DFT results

| compound | space group | functional | τ_m (holes) [fs] | c-axis hole mobility (tetragonal, trigonal or hexagonal crystal) [cm²/(V s)] | hole mobility μ_h along the most favorable axis, calculated with full matrix elements [cm²/(V s)] | thermopower magnitude at a hole density of 10¹⁸ cm⁻³ from the same model [μV K⁻¹] | HSE06 valence-band density-of-states mass [m_e] | in-plane (basal) mobility of electrons in a uniaxial crystal [cm²/(V s)] |
|---|---|---|---|---|---|---|---|---|
| AgZn2GaSe4 | I-42m | PBEsol, with HSE06's band energies | 30 | 78 | 78 | 460 | 0.83 | 1000 |